First-principles data

Crystal, Space group, Method, Mean atomic volume [Å^3/atom]
ordered Zr0.5Ti0.5FeIrGa, P-4m2, PET-OMat-S (machine-learned potential), 14.3